Crystal; Space group; Case; Functional; Remark; Result
YCuHfS4; Imma; holes; HSE06 with spin–orbit coupling; -; "maximum power factor divided by relaxation time at 300 K 8.5 ×10¹⁰ W/(m K² s); maximum power factor divided by relaxation time at 600 K 27 ×10¹⁰ W/(m K² s); maximum power factor divided by relaxation time at 900 K 45 ×10¹⁰ W/(m K² s)"
TiInCuS4; #74; hole transport; HSE06 with spin–orbit coupling; -; "maximum power factor divided by relaxation time at 300 K 18 ×10¹⁰ W/(m K² s); maximum power factor divided by relaxation time at 600 K 44 ×10¹⁰ W/(m K² s); maximum power factor divided by relaxation time at 900 K 62 ×10¹⁰ W/(m K² s)"
Pd2GeO6; C2/m; electrons; r2SCAN with spin–orbit coupling; -; (S²σ/τ)_max at T = 300 K subject to abs(S) ≥ 100 μV/K 6.2 ×10¹⁰ W/(m K² s)
InBiS3; #62; conduction-band electrons; HSE06 with spin–orbit coupling; -; "maximum power factor divided by relaxation time at 300 K 3.5 ×10¹⁰ W/(m K² s); maximum power factor divided by relaxation time at 600 K 8.6 ×10¹⁰ W/(m K² s); maximum power factor divided by relaxation time at 900 K 13 ×10¹⁰ W/(m K² s)"
SnPtS4; #12; conduction-band electrons; HSE06 with spin–orbit coupling; -; "maximum power factor divided by relaxation time at 300 K 30 ×10¹⁰ W/(m K² s); maximum power factor divided by relaxation time at 600 K 63 ×10¹⁰ W/(m K² s); maximum power factor divided by relaxation time at 900 K 78 ×10¹⁰ W/(m K² s)"
NdCsO2; #194; conduction-band electrons; HSE06; -; "maximum power factor divided by relaxation time at 300 K 11 ×10¹⁰ W/(m K² s); maximum power factor divided by relaxation time at 600 K 32 ×10¹⁰ W/(m K² s); maximum power factor divided by relaxation time at 900 K 56 ×10¹⁰ W/(m K² s)"
ditantalum pentoxide; #51; hole transport; HSE06 with spin–orbit coupling; -; "maximum power factor divided by relaxation time at 300 K 6.3 ×10¹⁰ W/(m K² s); maximum power factor divided by relaxation time at 600 K 18 ×10¹⁰ W/(m K² s); maximum power factor divided by relaxation time at 900 K 33 ×10¹⁰ W/(m K² s)"
Pb8InRb5; #166; hole transport; HSE06 with spin–orbit coupling; -; "maximum power factor divided by relaxation time at 300 K 22 ×10¹⁰ W/(m K² s); maximum power factor divided by relaxation time at 600 K 39 ×10¹⁰ W/(m K² s); maximum power factor divided by relaxation time at 900 K 43 ×10¹⁰ W/(m K² s)"
PbSe2O6; #14; conduction-band electrons; HSE06 with spin–orbit coupling; -; "maximum power factor divided by relaxation time at 300 K 8.9 ×10¹⁰ W/(m K² s); maximum power factor divided by relaxation time at 600 K 23 ×10¹⁰ W/(m K² s); maximum power factor divided by relaxation time at 900 K 37 ×10¹⁰ W/(m K² s)"
magnesium metasilicate post-perovskite; #63; conduction-band electrons; HSE06 with spin–orbit coupling; -; "maximum power factor divided by relaxation time at 300 K 2.7 ×10¹⁰ W/(m K² s); maximum power factor divided by relaxation time at 600 K 7.4 ×10¹⁰ W/(m K² s); maximum power factor divided by relaxation time at 900 K 13 ×10¹⁰ W/(m K² s)"
chalcopyrite MgSnAs2; I-42d; holes; r2SCAN with spin–orbit coupling; The undoped crystal's own electrons and holes change the coefficient by 10 μV/K or more up to 10¹⁸ per cm³ at 900 K, and the second set's often at heavier doping and lower temperature too. Those values hang on the gap, and on giving electrons and holes the same relaxation time. r2SCAN usually makes a gap too narrow. HSE06 gives these bands a gap of 1.25 eV; "(S²σ/τ)_max at T = 300 K subject to abs(S) ≥ 100 μV/K 7.9 ×10¹⁰ W/(m K² s); (S²σ/τ)_max at T = 600 K subject to abs(S) ≥ 100 μV/K 30 ×10¹⁰ W/(m K² s)"
Pd2OF2; I41/amd; electrons; r2SCAN with spin–orbit coupling; The undoped crystal's own electrons and holes change the coefficient by 10 μV/K or more up to 10¹⁸ per cm³ at 900 K, and the second set's often at heavier doping and lower temperature too. Those values hang on the gap, and on giving electrons and holes the same relaxation time. r2SCAN usually makes a gap too narrow. HSE06 gives these bands a gap of 2.87 eV; "maximum power factor divided by relaxation time at 300 K 15 ×10¹⁰ W/(m K² s); maximum power factor divided by relaxation time at 600 K 31 ×10¹⁰ W/(m K² s); maximum power factor divided by relaxation time at 900 K 40 ×10¹⁰ W/(m K² s)"
HfZnN2; #156; hole transport; HSE06 with spin–orbit coupling; -; "(S²σ/τ)_max at T = 300 K subject to abs(S) ≥ 100 μV/K 7.4 ×10¹⁰ W/(m K² s); (S²σ/τ)_max at T = 600 K subject to abs(S) ≥ 100 μV/K 26 ×10¹⁰ W/(m K² s)"
Pb3Ca; #221; conduction-band electrons; r2SCAN with spin–orbit coupling; The undoped crystal's own electrons and holes change the coefficient by 10 μV/K or more up to 10²⁰ per cm³ at 300 K, up to 10²¹ at 600 K and up to 10²¹ at 900 K, and the second set's often at heavier doping and lower temperature too. Those values hang on the overlap, and on giving electrons and holes the same relaxation time. r2SCAN can close a real gap. HSE06 gives these bands no gap; "maximum power factor divided by relaxation time at 300 K 39 ×10¹⁰ W/(m K² s); maximum power factor divided by relaxation time at 600 K 73 ×10¹⁰ W/(m K² s); maximum power factor divided by relaxation time at 900 K 61 ×10¹⁰ W/(m K² s)"
M′-type samarium orthotantalate; -; conduction-band electrons; HSE06; -; "maximum power factor divided by relaxation time at 300 K 10 ×10¹⁰ W/(m K² s); maximum power factor divided by relaxation time at 600 K 23 ×10¹⁰ W/(m K² s); maximum power factor divided by relaxation time at 900 K 32 ×10¹⁰ W/(m K² s)"
Sc4Te5S; #12; hole transport; r2SCAN with spin–orbit coupling; The undoped crystal's own electrons and holes change the coefficient by 10 μV/K or more up to 10²¹ per cm³ at 300 K, up to 10²¹ at 600 K and up to 10²¹ at 900 K, and the second set's often at heavier doping and lower temperature too. Those values, of which some even have their sign reversed, hang on the overlap, and on giving electrons and holes the same relaxation time. r2SCAN can close a real gap; "maximum power factor divided by relaxation time at 300 K 0.64 ×10¹⁰ W/(m K² s); maximum power factor divided by relaxation time at 600 K 1.3 ×10¹⁰ W/(m K² s); maximum power factor divided by relaxation time at 900 K 1.2 ×10¹⁰ W/(m K² s)"
AlGeTe3; #162; hole transport; HSE06 with spin–orbit coupling; -; "maximum power factor divided by relaxation time at 300 K 17 ×10¹⁰ W/(m K² s); maximum power factor divided by relaxation time at 600 K 40 ×10¹⁰ W/(m K² s); maximum power factor divided by relaxation time at 900 K 60 ×10¹⁰ W/(m K² s)"
MgPtB2O6; #148; hole transport; r2SCAN with spin–orbit coupling; -; "maximum power factor divided by relaxation time at 300 K 25 ×10¹⁰ W/(m K² s); maximum power factor divided by relaxation time at 600 K 31 ×10¹⁰ W/(m K² s); maximum power factor divided by relaxation time at 900 K 28 ×10¹⁰ W/(m K² s)"
Zr2La2O5S2; #139; conduction-band electrons; r2SCAN with spin–orbit coupling; -; "(S²σ/τ)_max at T = 600 K subject to abs(S) ≥ 100 μV/K 10 ×10¹⁰ W/(m K² s); (S²σ/τ)_max at T = 900 K subject to abs(S) ≥ 100 μV/K 23 ×10¹⁰ W/(m K² s)"
TiMgN2; #166; hole transport; r2SCAN with spin–orbit coupling; The undoped crystal's own electrons and holes change the coefficient by 10 μV/K or more up to 10¹⁸ per cm³ at 600 K and up to 10¹⁹ at 900 K, and the second set's often at heavier doping and lower temperature too. Those values hang on the gap, and on giving electrons and holes the same relaxation time. r2SCAN usually makes a gap too narrow. HSE06 gives these bands a gap of 1.27 eV; "maximum power factor divided by relaxation time at 300 K 12 ×10¹⁰ W/(m K² s); maximum power factor divided by relaxation time at 600 K 39 ×10¹⁰ W/(m K² s); maximum power factor divided by relaxation time at 900 K 71 ×10¹⁰ W/(m K² s)"
BeCdTe2; #8; conduction-band electrons; HSE06 with spin–orbit coupling; -; "maximum power factor divided by relaxation time at 300 K 17 ×10¹⁰ W/(m K² s); maximum power factor divided by relaxation time at 600 K 53 ×10¹⁰ W/(m K² s); maximum power factor divided by relaxation time at 900 K 93 ×10¹⁰ W/(m K² s)"
ZnAgPS4; #82; conduction-band electrons; HSE06 with spin–orbit coupling; -; "maximum power factor divided by relaxation time at 300 K 24 ×10¹⁰ W/(m K² s); maximum power factor divided by relaxation time at 600 K 41 ×10¹⁰ W/(m K² s); maximum power factor divided by relaxation time at 900 K 46 ×10¹⁰ W/(m K² s)"
AuAgBaGeSe4; #5; conduction-band electrons; HSE06 with spin–orbit coupling; -; "maximum power factor divided by relaxation time at 300 K 8.0 ×10¹⁰ W/(m K² s); maximum power factor divided by relaxation time at 600 K 19 ×10¹⁰ W/(m K² s); maximum power factor divided by relaxation time at 900 K 28 ×10¹⁰ W/(m K² s)"
Mg3CaO4; #47; hole transport; r2SCAN with spin–orbit coupling; -; "maximum power factor divided by relaxation time at 300 K 13 ×10¹⁰ W/(m K² s); maximum power factor divided by relaxation time at 600 K 40 ×10¹⁰ W/(m K² s); maximum power factor divided by relaxation time at 900 K 62 ×10¹⁰ W/(m K² s)"